Computed values

When ordered Hf0.75Zr0.25S2 in P-3m1, No. 164 is calculated with LDA, the unit cell volume is 247.4 Å³ and the number of atoms in the cell is 12.
When Be3Al2Si6O18 in P6/mcc is calculated with PBE+D3, the unit cell volume (58 atoms) is 687.3 Å³.
When BeMg3S4 in I-42m, No. 121 is calculated with PBEsol (remark: doubtful: it relaxed to a cell whose proportions differ from the given one's by over 8%), the unit cell volume is 322.5 Å³ and the number of atoms in the cell is 16.
When K4Na2PBi in P-6m2, No. 187 is calculated with PBEsol, the unit cell volume (Z = 1) is 273.8 Å³.
When TiIrRhPt in Pmmm, No. 47 is calculated with PBEsol, the unit cell volume is 56.51 Å³ and the number of atoms in the cell is 4.
When TaNbW2Se6Te2 in P3m1, No. 156 is calculated with r2SCAN+rVV10, the unit cell volume is 542.6 Å³ and the number of formula units Z is 2.
We ran r2SCAN on MgTe in Cm, No. 8 and found that its unit cell volume (12 atoms) is 405.6 Å³ and its volume per atom is 33.80 Å³.
We ran BEEF-vdW on Mg2TiO4 in P-3m1, No. 164 and found that its unit cell volume is 164.7 Å³ and its number of atoms in the cell is 14.
When C10H8Br2N2Pd in C2/c is calculated with r2SCAN+rVV10, the unit cell volume (Z = 4) is 1056 Å³.
When HfRhPdZn in I-4m2, No. 119 is calculated with SCAN, the unit cell volume is 121.1 Å³ and the number of atoms in the cell is 8.
We ran PBEsol on Ti3TaCo4 in R-3m, No. 166 and found that its unit cell volume (hexagonal axes, 24 atoms) is 309.0 Å³.
When SiBCP in R3m, No. 160 is calculated with PBE, the unit cell volume (hexagonal axes, 60 atoms) is 669.0 Å³ and the volume per atom is 11.15 Å³.
When BeZnGe2N4 in I-42m, No. 121 is calculated with HSE06, the unit cell volume (16 atoms) is 162.0 Å³.
When UPb in I41/amd is calculated with r2SCAN, the unit cell volume (Z = 4) is 215.3 Å³ and the volume per atom is 26.92 Å³.
We ran r2SCAN on Ca2Sc2FeAl3 in P4/mmm, No. 123 and found that its unit cell volume is 173.8 Å³ and its number of atoms in the cell is 8.
When NiCo4Pd in P3m1, No. 156 is calculated with PET-OMat-S (machine-learned potential), the unit cell volume (Z = 1) is 70.32 Å³.
We ran PBEsol on Ru2CO in R3m and found that its unit cell volume (hexagonal axes) is 125.6 Å³, its number of atoms in the cell is 12 and its volume per atom is 10.47 Å³.
We ran PBEsol on rock-salt SnSe and found that its unit cell volume (8 atoms) is 209.4 Å³.
We ran PET-OMAD-S (machine-learned potential) on Sn2SiSe4 in Cm, No. 8 and found that its unit cell volume is 396.8 Å³ and its number of atoms in the cell is 14.
We ran PBEsol on Ta2Cu in I4/mcm and found that its unit cell volume (Z = 4) is 187.1 Å³.
We ran HSE12s+SOC on Cs2RbAsF6 in Fm-3m, No. 225 and found that its unit cell volume is 846.3 Å³ and its number of atoms in the cell is 40.
When ZrFe4Au in F-43m, No. 216 is calculated with r2SCAN, the unit cell volume is 339.4 Å³, the number of atoms in the cell is 24 and the volume per atom is 14.14 Å³.
When CrTiO4(SO4) in P1, No. 1 is calculated with r2SCAN+U, the unit cell volume (33 atoms) is 486.8 Å³.
We ran r2SCAN on Ru8Ga4Sn9 in C2/c and found that its unit cell volume (84 atoms) is 1479 Å³.